Computed values

Ta2O5 (Cmmm); DFT (PBE); unit cell volume: 193.6 Å³; number of atoms in the cell: 14
CuMnCrO4 (Imma); r²SCAN+U; unit cell volume (28 atoms): 288.4 Å³
Nb2WRuC4 (P3m1); DFT (LDA); unit cell volume: 83.75 Å³; number of atoms in the cell: 8
KTbTe4 (P4/nbm); hybrid DFT (HSE06); unit cell volume: 412.2 Å³; number of formula units Z: 2